Calculated properties

cubic Mg3Y in Pm-3m, #221, V(Mg)^0, Y-rich limit, 32-atom supercell by PBEsol (remark: doubtful) -> formation energy 1.33 eV
NbRu(111) [P4/mmm] on top of ThOTe(001) [P4/nmm] by r²SCAN+rVV10 (remark: this method failed a lab check: work of separation) -> work of separation 1.86 J/m²
Ta in P-421m by r2SCAN -> bulk modulus 205 GPa; vs lab value: Ta (Im-3m): bulk modulus = 200 GPa (300 K)
orthorhombic barium hexafluorohafnate (BaHfF6) in Cmme, #67, H(i) by DD-RSH-CAM -> transition level above valence band (+1/-1) 9.11 eV, transition level below conduction band (+1/-1) 4.15 eV